L12 MgAg3 / r2SCAN / energy above hull (E_hull) 5 meV atom⁻¹ / E_coh 2.70 eV/atom / DOS at the Fermi level 0.28 per eV per atom / unrenormalised electronic heat capacity coefficient 2.64 mJ/(mol K²) / density ρ 8.27 g/cc
LaCu3Pd4O12 (space group Im-3) / r2SCAN / energy above hull (E_hull) 3 meV atom⁻¹ / E_coh 4.31 eV/atom / DOS at the Fermi level 0.26 per eV per atom / unrenormalised electronic heat capacity coefficient 12.2 mJ/(mol K²) / density ρ 7.35 g/cc
BaMgAg3 (space group P63/mmc) / r2SCAN / energy above hull (E_hull) 103 meV atom⁻¹ / E_coh 2.63 eV/atom / DOS at the Fermi level 0.44 per eV per atom / unrenormalised electronic heat capacity coefficient 5.20 mJ/(mol K²) / density ρ 6.25 g/cc
Ba2Pd7Al12 (space group P-6) / r2SCAN / energy above hull (E_hull) 48 meV atom⁻¹ / E_coh 4.30 eV/atom / DOS at the Fermi level 0.44 per eV per atom / unrenormalised electronic heat capacity coefficient 21.8 mJ/(mol K²) / density ρ 5.94 g/cc
Ca2ZnGe2 (space group C2/m) / r2SCAN / energy above hull (E_hull) 41 meV atom⁻¹ / E_coh 3.32 eV/atom / DOS at the Fermi level 0.13 per eV per atom / unrenormalised electronic heat capacity coefficient 1.55 mJ/(mol K²) / density ρ 4.37 g/cc
ScNbAl4 (space group F-43m) / r2SCAN / energy above hull (E_hull) 25 meV atom⁻¹ / E_coh 4.61 eV/atom / DOS at the Fermi level 0.06 per eV per atom / unrenormalised electronic heat capacity coefficient 0.90 mJ/(mol K²) / density ρ 4.07 g/cc
Pd6BBi2 (space group Fm-3m) / r2SCAN / energy above hull (E_hull) 42 meV atom⁻¹ / E_coh 4.16 eV/atom / DOS at the Fermi level 0.40 per eV per atom / unrenormalised electronic heat capacity coefficient 8.55 mJ/(mol K²) / density ρ 11.9 g/cc / formation enthalpy with spin-orbit coupling -0.187 eV/atom
Co3Ni (space group P21/m) / r2SCAN / energy above hull (E_hull) 21 meV atom⁻¹ / E_coh 4.71 eV/atom / DOS at the Fermi level 0.62 per eV per atom / unrenormalised electronic heat capacity coefficient 5.80 mJ/(mol K²) / density ρ 9.23 g/cc
BaNiPdAs2 (space group I-4m2) / r2SCAN / energy above hull (E_hull) 57 meV atom⁻¹ / E_coh 4.05 eV/atom / DOS at the Fermi level 0.69 per eV per atom / unrenormalised electronic heat capacity coefficient 8.10 mJ/(mol K²) / density ρ 7.00 g/cc
CaMg2Au2Al2 (space group R-3m) / r2SCAN / energy above hull (E_hull) 27 meV atom⁻¹ / E_coh 3.34 eV/atom / DOS at the Fermi level 0.37 per eV per atom / unrenormalised electronic heat capacity coefficient 6.09 mJ/(mol K²) / density ρ 6.16 g/cc / formation enthalpy with spin-orbit coupling -0.579 eV/atom
Cr6GaAl (space group Pm-3) / r2SCAN / energy above hull (E_hull) 106 meV atom⁻¹ / E_coh 3.42 eV/atom / DOS at the Fermi level 0.38 per eV per atom / unrenormalised electronic heat capacity coefficient 7.12 mJ/(mol K²) / density ρ 5.88 g/cc
Nb6RuPd (space group Pm-3) / r2SCAN / energy above hull (E_hull) 15 meV atom⁻¹ / E_coh 6.33 eV/atom / DOS at the Fermi level 0.70 per eV per atom / unrenormalised electronic heat capacity coefficient 13.28 mJ/(mol K²) / density ρ 9.25 g/cc
Co5Al3 (space group Cmmm) / r2SCAN / energy above hull (E_hull) 26 meV atom⁻¹ / E_coh 4.68 eV/atom / DOS at the Fermi level 0.21 per eV per atom / unrenormalised electronic heat capacity coefficient 3.92 mJ/(mol K²) / density ρ 6.83 g/cc
Heusler LiNi2Ge / r2SCAN / energy above hull (E_hull) 6 meV atom⁻¹ / E_coh 4.01 eV/atom / DOS at the Fermi level 0.59 per eV per atom / unrenormalised electronic heat capacity coefficient 5.56 mJ/(mol K²) / density ρ 7.38 g/cc
Rb2PrUS4 (space group P2/m) / r2SCAN+rVV10 / energy above hull (E_hull) 0.0 meV atom⁻¹ / DOS at the Fermi level 0.06 per eV per atom / unrenormalised electronic heat capacity coefficient 1.12 mJ/(mol K²) / density ρ 4.84 g/cc / M_tot (excl. 4f) 3 μB per formula unit
Ca3Mg9Ag2 (space group Immm) / r2SCAN / energy above hull (E_hull) 84 meV atom⁻¹ / E_coh 2.03 eV/atom / DOS at the Fermi level 0.53 per eV per atom / unrenormalised electronic heat capacity coefficient 17.4 mJ/(mol K²) / density ρ 2.61 g/cc